First-principles data

| Formula | Symmetry | Method | Undoped Seebeck coefficient with scattering by density of states (600 K) [μV/K] | Undoped Seebeck coefficient with scattering by density of states (900 K) [μV/K] |
|---|---|---|---|---|
| Ga₂Te₂Se | Cc | r2SCAN with spin–orbit coupling | -504 | -224 |